Calculated properties

crystal & space group & functional & result \\
\hline
Bi2CaSe4 & R-3m, #166 & r2SCAN+rVV10 & Ca RMS displacement per axis at 298 K 0.104 Å; Bi RMS displacement per axis at 298 K 0.110 Å; Se RMS displacement per axis at 298 K 0.105 Å \\
CuCaBaO3 & C2/m, #12 & r²SCAN & Ba RMS displacement per axis at 298 K 0.078 Å; Ca RMS displacement per axis at 298 K 0.082 Å; Cu RMS displacement per axis at 298 K 0.072 Å; O RMS displacement per axis at 298 K 0.089 Å \\
Zr2Y2N3 & C2/m, #12 & r²SCAN & Y RMS displacement per axis at 298 K 0.058 Å; Zr RMS displacement per axis at 298 K 0.057 Å; N RMS displacement per axis at 298 K 0.068 Å \\
RbVS2O8 & R-3, #148 & r2SCAN+U & Rb RMS displacement per axis at 298 K 0.157 Å; V RMS displacement per axis at 298 K 0.092 Å; S RMS displacement per axis at 298 K 0.093 Å; O RMS displacement per axis at 298 K 0.118 Å \\
AlSrSiN3 & P2_1, #4 & r²SCAN & Sr RMS displacement per axis at 298 K 0.076 Å; Al RMS displacement per axis at 298 K 0.057 Å; Si RMS displacement per axis at 298 K 0.053 Å; N RMS displacement per axis at 298 K 0.069 Å \\
FeLa4OS6 & Cm, #8 & r²SCAN & La RMS displacement per axis at 298 K 0.107 Å; Fe RMS displacement per axis at 298 K 0.112 Å; O RMS displacement per axis at 298 K 0.093 Å; S RMS displacement per axis at 298 K 0.109 Å \\
WY2O6 & P2_12_12_1, #19 & r²SCAN & Y RMS displacement per axis at 298 K 0.070 Å; W RMS displacement per axis at 298 K 0.061 Å; O RMS displacement per axis at 298 K 0.083 Å \\
VS & P6_3/mmc, #194 & r²SCAN & V RMS displacement per axis at 298 K 0.075 Å; S RMS displacement per axis at 298 K 0.071 Å \\
Nb7B6C3 & Cmmm, #65 & r²SCAN & Nb RMS displacement per axis at 298 K 0.049 Å; B RMS displacement per axis at 298 K 0.060 Å; C RMS displacement per axis at 298 K 0.058 Å \\
NiTe2 & Pa-3, #205 & r²SCAN & Ni RMS displacement per axis at 298 K 0.091 Å; Te RMS displacement per axis at 298 K 0.083 Å \\
TaCa5N5 & Pbcm, #57 & r²SCAN & Ca RMS displacement per axis at 298 K 0.082 Å; Ta RMS displacement per axis at 298 K 0.061 Å; N RMS displacement per axis at 298 K 0.088 Å \\
Fe4CoMgO8 & R3m, #160 & r2SCAN+U & Mg RMS displacement per axis at 298 K 0.071 Å; Co RMS displacement per axis at 298 K 0.069 Å; Fe RMS displacement per axis at 298 K 0.066 Å; O RMS displacement per axis at 298 K 0.071 Å \\
MnZr4(PO4)6 & R-3 & r2SCAN+U & Mn RMS displacement per axis at 298 K 0.113 Å; Zr RMS displacement per axis at 298 K 0.070 Å; P RMS displacement per axis at 298 K 0.075 Å; O RMS displacement per axis at 298 K 0.110 Å \\
WInO4 & P2_1/c, #14 & r2SCAN+U & In RMS displacement per axis at 298 K 0.069 Å; W RMS displacement per axis at 298 K 0.057 Å; O RMS displacement per axis at 298 K 0.077 Å \\
Mo2LuFrO8 & P-3m1, #164 & r2SCAN+U & Fr RMS displacement per axis at 298 K 0.167 Å; Lu RMS displacement per axis at 298 K 0.109 Å; Mo RMS displacement per axis at 298 K 0.107 Å; O RMS displacement per axis at 298 K 0.174 Å \\
HfBa2O4 & I4/mmm, #139 & r²SCAN & Ba RMS displacement per axis at 298 K 0.084 Å; Hf RMS displacement per axis at 298 K 0.059 Å; O RMS displacement per axis at 298 K 0.101 Å \\
EuOHBr & C2/m, #12 & r²SCAN & Eu RMS displacement per axis at 298 K 0.126 Å; O RMS displacement per axis at 298 K 0.131 Å; H RMS displacement per axis at 298 K 0.213 Å; Br RMS displacement per axis at 298 K 0.139 Å \\
D03-ordered CoFe3 & - & r²SCAN & Fe RMS displacement per axis at 298 K 0.060 Å; Co RMS displacement per axis at 298 K 0.060 Å \\
YPdGa & Pnma & r²SCAN & Y RMS displacement per axis at 298 K 0.094 Å; Pd RMS displacement per axis at 298 K 0.096 Å; Ga RMS displacement per axis at 298 K 0.097 Å \\
mikasaite (Fe2S3O12) & - & r2SCAN+U & Fe RMS displacement per axis at 298 K 0.078 Å; S RMS displacement per axis at 298 K 0.077 Å; O RMS displacement per axis at 298 K 0.114 Å \\
SrMg2MoN4 & Pmn21 & r²SCAN & Sr RMS displacement per axis at 298 K 0.091 Å; Mg RMS displacement per axis at 298 K 0.082 Å; Mo RMS displacement per axis at 298 K 0.063 Å; N RMS displacement per axis at 298 K 0.085 Å \\
AuCuBa2O4 & P4/mmm, #123 & r²SCAN & Ba RMS displacement per axis at 298 K 0.082 Å; Cu RMS displacement per axis at 298 K 0.076 Å; Au RMS displacement per axis at 298 K 0.101 Å; O RMS displacement per axis at 298 K 0.105 Å \\
BiNiLa & F-43m, #216 & r²SCAN & La RMS displacement per axis at 298 K 0.081 Å; Ni RMS displacement per axis at 298 K 0.120 Å; Bi RMS displacement per axis at 298 K 0.083 Å \\
In2SiO5 & Pnnm, #58 & r²SCAN & In RMS displacement per axis at 298 K 0.073 Å; Si RMS displacement per axis at 298 K 0.066 Å; O RMS displacement per axis at 298 K 0.088 Å \\
IrCs2Br4Cl2 & I4/mmm, #139 & r2SCAN+rVV10 & Cs RMS displacement per axis at 298 K 0.170 Å; Ir RMS displacement per axis at 298 K 0.146 Å; Br RMS displacement per axis at 298 K 0.163 Å; Cl RMS displacement per axis at 298 K 0.169 Å \\
VCr2S4 & C2/m, #12 & r²SCAN & Cr RMS displacement per axis at 298 K 0.073 Å; V RMS displacement per axis at 298 K 0.075 Å; S RMS displacement per axis at 298 K 0.075 Å \\
BaLa2ZnO5 & I4/mcm & r²SCAN & Ba RMS displacement per axis at 298 K 0.091 Å; La RMS displacement per axis at 298 K 0.071 Å; Zn RMS displacement per axis at 298 K 0.074 Å; O RMS displacement per axis at 298 K 0.101 Å \\
Pt5MgAs & P4/mmm, #123 & r²SCAN & Mg RMS displacement per axis at 298 K 0.083 Å; Pt RMS displacement per axis at 298 K 0.070 Å; As RMS displacement per axis at 298 K 0.070 Å \\
Ba4As2Se & Fd-3m, #227 & r2SCAN+rVV10 & Ba RMS displacement per axis at 298 K 0.154 Å; As RMS displacement per axis at 298 K 0.160 Å; Se RMS displacement per axis at 298 K 0.164 Å \\
SrAs2O6 & P-31m, #162 & r²SCAN & Sr RMS displacement per axis at 298 K 0.082 Å; As RMS displacement per axis at 298 K 0.061 Å; O RMS displacement per axis at 298 K 0.077 Å \\
SnCaS2F & P4/nmm, #129 & r2SCAN+rVV10 & Ca RMS displacement per axis at 298 K 0.092 Å; Sn RMS displacement per axis at 298 K 0.093 Å; S RMS displacement per axis at 298 K 0.103 Å; F RMS displacement per axis at 298 K 0.095 Å \\
Zn4Te3Se & P-43m & r2SCAN+rVV10 & Zn RMS displacement per axis at 298 K 0.121 Å; Te RMS displacement per axis at 298 K 0.104 Å; Se RMS displacement per axis at 298 K 0.103 Å \\